Calculated properties

| formula | space group | case | functional | result | observed |
|---|---|---|---|---|---|
| Gd3InO6 | Cmc2_1, orthorhombic | - | hybrid DFT (HSE06) | calculated Eg (direct) 4.13 eV | - |
| TaSiP | P4/nmm, tetragonal | - | MACE-MPA-0 (machine-learned potential) | B0 154 GPa | - |
| monoclinic ZnAs2 | - | - | DFT (r2SCAN) | heat of formation -0.23 eV per atom | formation enthalpy -7.6 kcal/mol (298 K) |
| Nb4ZnC2As | P-6m2 | +1.5% biaxial strain in the (0001) plane | DFT-PBEsol | mean density of states in a window of roughly ±0.2 eV centred on EF 0.345 states/eV per atom; strain energy Es 5.705 meV per atom; avg. in-plane stress (+ = tension) 4.645 GPa | - |
| LaMg2Ni9 | R-3m, rhombohedral | - | DFT (r2SCAN) | width of the photon-energy range with hyperbolic dispersion 0.00 eV; mean ε2 over 800–2500 nm (interband only, no Drude term) 55 | - |
| Tm-123 (Ba2TmCu3O7) | - | (010) surface, outermost layer Cu3O4, subsurface Ba2TmO3 | DFT (r2SCAN) | electron work function 6.24 eV | - |
| Rb2Se2 | P-62m, hexagonal | - | HSE06 with spin–orbit coupling | intrinsic S at T = 900 K (DOS scattering model) -993 uV/K | - |
| Sn(NH3)2F4 | P2_1/c, monoclinic | - | r2SCAN+rVV10 | per-atom electron population of the occupied Sn(5s) states 0.6; occupied Sn 5s band center relative to the valence band maximum -5.28 eV; per-atom electron population of the occupied Sn(5p) states 0.8; occupied Sn 5p band center relative to the valence band maximum -2.63 eV; per-atom electron population of the occupied N(2p) states 4.3; occupied N 2p band center relative to the valence band maximum -3.71 eV | - |
| L12 Ni3Cu | - | - | DFT (r2SCAN) | density of states at the Fermi level 0.83 per eV per atom | - |
| C2/m In2Si2O7 (110)/I-4 InPS4 (100) | - | - | r2SCAN+rVV10 | work of separation (WoS) 0.545 J m⁻²; d_min (film–substrate) 2.03 Å; interfacial dipole -0.0151 eV | - |
| Mg2Te2O7 | Cm | F on O's site, site 4b at 0.39 0.19 0.68, in equilibrium with the phases into which the crystal would decompose | r2SCAN with HSE06 band edges | defect formation energy at the valence band maximum (q = +1) -1.18 eV; defect formation energy at the valence band maximum (q = 0) 1.31 eV; defect formation energy at the valence band maximum (q = -1) 3.50 eV | - |
| K4PaPu3S8 | R-3m, rhombohedral | - | r2SCAN+rVV10 | net spin moment 1.06 μB/atom | - |
| NbPt9Sn2 | P4/mmm | - | DFT (r2SCAN) | heat of formation -0.48 eV per atom | - |
| IrRhZnGa | F-43m | - | optB86b-vdW | volume 13.6 Å³/atom | - |
| Y3ZnGa2 | P-3m1, trigonal | - | PET-MAD-S 1.6 (machine-learned potential) | elastic stiffness constant C44 25.27 GPa; Poisson's ratio (Hill) 0.291; polycrystalline longitudinal sound velocity 4.203 km/s; vt (polycrystal) 2.282 km/s; Debye temperature from elastic constants 267.8 K | - |
| Rb2Au3Tl | Pmma, orthorhombic | - | DFT (r2SCAN) | Bader partial charge averaged over Rb sites 0.77 e; Bader partial charge averaged over Au sites -0.50 e; Bader partial charge averaged over Tl sites -0.05 e | - |
| K2FeGe3Se8 | P2_1, monoclinic | - | r2SCAN0 | spin moment of iron 3.56 Bohr magnetons | - |
| KAgF6 | R-3m, rhombohedral | at 6 gigapascals | DFT (LDA) | lowest ω_opt(Γ) (< 0 if imaginary) -91.41 cm^-1; orientationally averaged electronic relative permittivity εr,∞ 3.979; direction-averaged n(0) 1.995 | - |
| Sr2MgPd4Si3 | P-4m2, tetragonal | - | DFT (r2SCAN) | average Bader volume of Sr 17.8 Å3; average Bader volume of Mg 6.5 Å3; average Bader volume of Pd 23.8 Å3; average Bader volume of Si 18.1 Å3 | - |
| VCoPt | Cmcm, orthorhombic | - | DFT (r2SCAN) | Vzz(V) 1.89 ×10²¹ V/m²; magnitude of CQ(V) 2.38 MHz; highest zero-field quadrupole resonance frequency of the V nuclei 0.510 MHz; Vzz(Co) 2.04 ×10²¹ V/m² | - |
| Cmcm CaTi2O4(001) on Fm-3m MgO(100) | - | - | r2SCAN+rVV10 | d_min (film–substrate) 1.99 Å; interfacial dipole 1.01 eV | - |
| YInGa2S6 | C2/c, monoclinic | - | DFT (r2SCAN) | per-atom electron population of the occupied Y(4d) states 1.6; per-atom electron population of the occupied In(5s) states 0.9; occupied In 5s band center relative to the valence band maximum -6.14 eV; per-atom electron population of the occupied In(5p) states 1.5; per-atom electron population of the occupied Ga(4s) states 0.9; occupied Ga 4s band center relative to the valence band maximum -7.71 eV | - |
| P-31c Ti6O (10-11)/P6_3/mmc Ru (10-11) | - | - | r2SCAN+rVV10 | work of separation (WoS) 5.84 J m⁻²; d_min (film–substrate) 2.31 Å; Φ(Ti6O) − Φ(Ru) -1.51 eV | - |
| C8H9NO9Zn | P-1, triclinic | - | r2SCAN+rVV10 | ratio of bulk to shear moduli (K/G) 2.12; longitudinal sound velocity 4.61 km/s; transverse speed of sound 2.48 km/s; average sound velocity 2.77 km/s; θD 394 K; lower limit of lattice thermal conductivity 1.2 W m⁻¹ K⁻¹ | - |